Calculated properties

1. amorphous Zr56Hf37La7 oxynitride with 35% N: r2SCAN+rVV10 (remark: a learned potential made the glass) vibrational entropy at 300 K 2.43 k_B per atom, zero-point energy 66.8 meV/atom
2. glassy Se$_{52}$Ge$_{26}$Te$_{22}$: r2SCAN+rVV10 (remark: a learned potential made the glass) vibrational entropy at 300 K 5.10 k_B per atom, zero-point energy 26.1 meV/atom
3. amorphous Hf87Zr13 oxynitride with 6% N: r2SCAN+rVV10 (remark: a learned potential made the glass) vibrational entropy at 300 K 2.43 k_B per atom, zero-point energy 67.7 meV/atom
4. non-crystalline Fe$_{43}$Co$_{34}$B$_{15}$Ta$_{8}$: r²SCAN (remark: a learned potential made the glass) vibrational entropy at 300 K 3.22 k_B per atom, zero-point energy 44.8 meV/atom
5. non-crystalline Fe$_{78}$Co$_{12}$Zr$_{10}$: r²SCAN (remark: a learned potential made the glass; some cells are partly ordered) vibrational entropy at 300 K 3.64 k_B per atom, zero-point energy 35.5 meV/atom
6. glassy Se$_{72}$Sb$_{19}$As$_{9}$: r2SCAN+rVV10 (remark: a learned potential made the glass) vibrational entropy at 300 K 5.33 k_B per atom, zero-point energy 23.3 meV/atom
7. glassy Si$_{0.81}$Ba$_{0.19}$O$_{0.3}$N$_{1.01}$: r2SCAN+rVV10 (remark: a learned potential made the glass) vibrational entropy at 300 K 1.71 k_B per atom, zero-point energy 99.4 meV/atom
8. amorphous La46Hf36Si18 oxide: r2SCAN+rVV10 (remark: a learned potential made the glass) vibrational entropy at 300 K 2.63 k_B per atom, zero-point energy 66.6 meV/atom